DFT results

8H-SiC, P63mc configuration 2 prior to optimization by r²SCAN → ΔE relative to P63mc (form 1) 0.07 meV atom⁻¹